{"formula": "Ba3CuAu", "sg": "C2/m", "xc": "r2SCAN+rVV10", "exfoliation energy [meV/Å²]": 39.0, "exfoliation energy [meV/atom]": 207, "layer states at Fermi level [per eV per atom]": 0.83, "layer work function [eV]": 2.64, "layer thickness between outermost nuclei [Å]": 4.17}
{"formula": "Ba4Pd3Au", "sg": "#25", "xc": "DFT-r2SCAN", "absorption of a small sphere in water (400 to 700 nm) [μm²/μm³]": 20, "absorption of a small sphere in water (700 to 1350 nm) [μm²/μm³]": 7.6}
{"formula": "Pb2SnZnS4", "sg": "#6", "case": "P = 2 GPa", "xc": "DFT-HSE06", "calculated smallest direct gap [eV]": 2.116, "hole mass (harmonic mean over directions) [m_e]": 0.486}
{"formula": "BaWTeO5F2", "sg": "#14", "case": "La_Ba", "xc": "r2SCAN with HSE06 band edges", "remark": "further charges may be stable", "zero phonon line (hole capture at charge 0) [eV]": 3.26, "relaxation energy (hole capture at charge 0) [eV]": 1.27, "mean phonon energy (hole capture at charge 0) [meV]": 66, "classical barrier to nonradiative capture (hole capture at charge 0) [eV]": 0.78, "emission peak if radiative (hole capture at charge 0) [eV]": 1.99, "emission width at 300 K (hole capture at charge 0) [eV]": 0.74}